DFT results

r2SCAN+U gives a random solid solution of Ni₀.₁₂₅Mg₀.₈₇₅MoO₄ in P2/c a site-averaged size of the atomic-sphere spin moment on nickel of 1.70 μB.

r2SCAN+rVV10 predicts that a random solid solution of Pb₀.₇₅Mn₀.₂₅Se in Fm-3m has a site-averaged size of the atomic-sphere spin moment on manganese of 4.44 μB.

r2SCAN gives a random solid solution of Cr₀.₇₅V₂.₂₅Ge in Pm-3n a site-averaged size of the atomic-sphere spin moment on vanadium of 0.24 μB and a site-averaged size of the atomic-sphere spin moment on chromium of 1.02 μB.

r2SCAN predicts that a random solid solution of (La₀.₆₂₅Gd₀.₃₇₅)₂O₃ in Ia-3 has a site-averaged size of the atomic-sphere spin moment on gadolinium of 6.86 μB.